First-principles data

## BaZnAl4Si2 in R3m, rhombohedral
DFT (r2SCAN) results
γ (most stable face and termination): 0.66 J m⁻²

## Sc3P2Te in P6_3/mmc, hexagonal
DFT (r2SCAN) results
γ (most stable face and termination): 0.90 J m⁻²
Φ (lowest-energy face, lowest-energy termination): 3.78 eV

## ZrRhGe in Pnma
DFT (r2SCAN) results
γ (most stable face and termination): 1.81 J m⁻²